Computed values

- Rb4AgF5 [I4]: r²SCAN computed direct band gap 3.30 eV